Simulation summary

When ZrSrSi2O7 in C2, monoclinic is calculated with r2SCAN+D3(BJ), the volume of the unit cell (22 atoms) is 281.7 Å³ and the volume per atom is 12.81 Å³.

When Tc2V3O10 in P4_2/mnm, tetragonal is calculated with r2SCAN+U, the unit cell volume is 309.6 Å³ and the number of atoms in the cell is 30.

When Ir4Pd in I4/m is calculated with HSE06, the unit cell volume (10 atoms) is 140.9 Å³ and the volume per atom is 14.09 Å³.

When YO in R-3m is calculated with r2SCAN, the unit cell volume (hexagonal axes, 12 atoms) is 216.8 Å³.

We ran PET-MAD-S 1.6 (machine-learned potential) on Nb5TaS8 in Pm, monoclinic and found that its unit-cell volume is 272.6 Å³, its number of atoms in the cell is 14 and its volume per atom is 19.47 Å³.

We ran r2SCAN+U+rVV10 on Mn2O5Se in P2_1/m, monoclinic and found that its volume of the conventional unit cell (16 atoms) is 190.2 Å³.

We ran r2SCAN on Mg7(PO4)2(OH)8 in P21/c and found that its unit-cell volume is 582.8 Å³ and its number of formula units Z is 2.

When HfZrSe4 in R-3m is calculated with PET-MAD-S 1.6 (machine-learned potential), the cell volume V (hexagonal axes, 18 atoms) is 401.2 Å³ and the volume per atom is 22.29 Å³.

We ran r2SCAN+D3(BJ) on CsTeSe3 in P2_1/c, monoclinic and found that its conventional cell volume is 677.7 Å³, its number of formula units Z is 4 and its volume per atom is 33.89 Å³.

We ran PBEsol on Au4Ge in I4/m, tetragonal and found that its unit cell volume is 171.5 Å³ and its number of atoms in the cell is 10.

When AuLaTe2 in Pbcm, orthorhombic is calculated with r2SCAN+rVV10, the volume of the unit cell is 466.7 Å³ and the number of formula units Z is 4.

We ran MACE-MPA-0 (machine-learned potential) on antiperovskite GaFe3C and found that its cell volume is 54.01 Å³ and its number of formula units Z is 1.

We ran r2SCAN on Ga8Rh2Co in C2/m, monoclinic and found that its cell volume V (22 atoms) is 331.3 Å³.

When hexagonal-diamond Ge in P63/mmc is calculated with GFN1-xTB (tight binding), the unit cell volume (4 atoms) is 97.31 Å³.

When Al4PtPd3Y2 in P-4m2, tetragonal is calculated with r2SCAN, the unit-cell volume (10 atoms) is 183.6 Å³.

We ran rVV10 on HfSeTe in P3m1, trigonal and found that its volume of the unit cell is 256.0 Å³ and its number of formula units Z is 3.